DFT results

## LiRh(CO3)2 (space group R-3, #148)
r²SCAN with spin–orbit coupling results
valence spin splitting: 0.00 meV
valence spin splitting coefficient α: 0.00 eV Å
conduction spin splitting: 0.00 meV
conduction spin splitting coefficient α: 0.00 eV Å